Simulation summary

Compound & Space group & Method & Isochoric heat capacity C$_{V}$ at T = 50 K [J/(mol K)] & Isochoric heat capacity C$_{V}$ at T = 100 K [J/(mol K)] & Isochoric heat capacity C$_{V}$ at T = 200 K [J/(mol K)] & Isochoric heat capacity C$_{V}$ at T = 298 K [J/(mol K)] & Isochoric heat capacity C$_{V}$ at T = 600 K [J/(mol K)] & Isochoric heat capacity C$_{V}$ at T = 1000 K [J/(mol K)] \\
\hline
Ba$_{2}$MnS$_{3}$ & No. 62 & r2SCAN+rVV10 & 48.0 & 97.2 & 131.4 & 141.0 & 147.6 & 148.8 \\